Computed values

r2SCAN+rVV10 gives the Nb (110)/ML PtTe2 contact (remark: the sheet didn't stay whole) an unrelaxed work of separation W_sep of 2.02 J/m², an equilibrium interlayer distance deq of 2.46 angstrom, a contact work function of 4.66 eV and a shift of the vacuum level caused by the 2D overlayer of 0.00269 eV.